Computed values

Compound & Space group & Case & Theory & Remark & Result \\
\hline
SnCd2GeP4 & I-4, tetragonal & P-site vacancy & DD-RSH-CAM & - & (+1/0) level relative to the valence band maximum 0.64 eV; (+1/0) level's depth below the conduction band minimum 0.78 eV; (0/-1) level relative to the valence band maximum 0.90 eV; (0/-1) level's depth below the conduction band minimum 0.53 eV \\
In8AuAg & C222, orthorhombic & - & MS2 & doubtful & DOS near EF (about ±0.2 eV) 0.390 states/eV per atom \\
AuY2Se & Cmcm, orthorhombic & - & Boltzmann equation in r²SCAN & without scattering by electrons; metallic, and in good metals electrons carry most of the heat; the lattice part leaves out scattering by electrons, so may be too high & ratio of maximum to minimum directional lattice thermal conductivity at 300 K from the Boltzmann transport equation with the r2SCAN functional 2.68; worst-direction phonon thermal conductivity kph at 300 K (Boltzmann transport, r2SCAN) 2.48 W/m-K; κl,avg at T = 300 K (r²SCAN) 4.9 W/m-K \\
AlInMgO4 & R3m, rhombohedral & +2% uniaxial strain along [0001] & HSE06 & - & theoretical minimum direct energy gap 4.462 eV \\
ScSi2 & I4_1/amd, tetragonal & - & r2SCAN & - & Drude plasma frequency in the a direction 5.6 eV; plasma energy along the c axis 2.7 eV \\
SnPbPt2 & Fdd2, orthorhombic & - & SOGGA & - & V/N 20.7 Å³ per atom \\
Hf3GeO8 & C2/m, monoclinic & - & HSE06 & - & theoretical energy band gap 4.08 eV \\
V5Ga & Cmmm & - & r²SCAN+D3(BJ)-ATM & - & V/N 13.3 Å³ per atom \\
Al8Mn4Pr (101) surface & I4/mmm, tetragonal & PrMn2Al2-terminated, with Al beneath & r2SCAN & - & work function 3.62 eV \\
Mo5Zr3 & Im-3m, cubic & - & PBEsol & - & enthalpy of formation 0.05 eV atom⁻¹ \\
Cu2Y2O5 & C2/m, monoclinic & - & r2SCAN & - & mean force-constant self-term for Y 189 N/m; mean force-constant self-term for Cu 251 N/m; mean force-constant self-term for O 171 N/m \\
Sr2InOsO6 & P21/c & (001) surface, ending in 2 O over InOs, from the bulk band edges & HSE06 & - & surface electron affinity χ 2.96 eV \\
Cs2I4O11 & P21/c & F on O's site, site 4e at 0.4 0.03 0.61, in equilibrium with the phases into which the crystal would decompose & r²SCAN with HSE06 band edges & further charges may be stable & defect formation energy at the valence band maximum (q = +1) -1.48 eV \\
AlAg2BSe4 & I-4, tetragonal & - & r²SCAN+rVV10 & - & bulk modulus B 70 GPa \\
In2Pt3Sb & Cmcm, orthorhombic & - & r2SCAN & - & reflectivity (450 nm) 50 %; reflectivity (550 nm) 56 %; reflectivity (633 nm) 60 %; reflectivity (650 nm) 61 % \\
a-Ga20Se36S44 (at.%) & - & - & r²SCAN+rVV10 & a learned potential made the glass; this method failed its lab check; its conductivities tend to be low & Allen–Feldman κ at 600 K 0.166 W/m-K \\